Calculated properties

compound  symmetry  case  functional  remark  result
Fm-3m Rh(111) on P-3m1 BaMg2As2(0001)  -  -  r2SCAN+rVV10  this method failed a lab check: work of separation  work of separation 2.06 J/m²
cubic BaSnO₃(100) with a tetragonal GeO₂(100) overlayer  -  -  r2SCAN+rVV10 with HSE06 band edges  -  valence offset (film less substrate) -0.19 eV; conduction offset (film less substrate) 0.97 eV
Cu1 Mg1 O4 Pt1  #10  -  r2SCAN+rVV10  -  energy of formation -1.12 eV per atom
Al1 P1 S1 Zn1 (101̄1) surface  #160  terminated by S over Al and, on the other side, terminated by Zn over P  r2SCAN  -  mean surface energy 1.10 J/m²; mean tensile surface stress averaged over directions 0.0 N/m
rock-salt ThP(100)/tetragonal AlInAs₂(001) [zincblende (100)] stack  -  -  r2SCAN+rVV10 with HSE06 band edges  this method failed a lab check: a barrier's change between two metals on one substrate  electron barrier 0.50 eV; hole barrier 0.90 eV
Ga1 P1 Si1 Sr2  #11  silicon-site vacancy  HSE06  further charges may be stable  transition level above valence band (+2/+1) 0.39 eV; transition level below conduction band (+2/+1) 0.05 eV; transition level above valence band (+1/0) 0.43 eV; transition level below conduction band (+1/0) 0.01 eV
Co3 Fe1 Y2 (101̄0) surface  #194  8.8 Å film  PBEsol  -  net moment 0.85 μB per atom
Pb1 S2 Tl2  #164  -  r2SCAN+rVV10  -  states at Fermi level with spin-orbit coupling 0.014 per eV per atom
Sc2 Te4 Zr1  #12  -  r2SCAN  -  density 5.72 g/cm³; energy above competing phases 27 meV/atom; cohesive energy 4.56 eV/atom; states at Fermi level 0.22 per eV per atom
Ba4Bi3O11  Amm2  -  r2SCAN  -  energy of formation -1.93 eV per atom
Ru1 Sc3  #63  -  r2SCAN  -  mean Bader charge (Sc) 1.06 e; mean Bader charge (Ru) -3.19 e
Cr1 Ga1 O6 Ta1  #102  -  r2SCAN  -  site moments (Cr) 1.72 μB